First-principles data

Cs2IrCl5F (space group I4mm) by r²SCAN+rVV10 => energy above hull 13 meV/atom, cohesive energy 3.54 eV/atom, density 4.32 g/cm³, formation energy with spin-orbit coupling -1.714 eV/atom
C6H18B10O2 (space group P-1) by r²SCAN+rVV10 => energy above hull 174 meV/atom, cohesive energy 4.63 eV/atom, density 1.26 g/cm³
RbAgNiCl6 (space group P312) by r²SCAN+U+rVV10 => energy above hull 100 meV/atom, density 3.06 g/cm³
Ce3PuN6 (space group P-1) by DFT-r2SCAN => energy above hull 37 meV/atom, cohesive energy 5.79 eV/atom, density 7.79 g/cm³, formation energy with spin-orbit coupling -1.455 eV/atom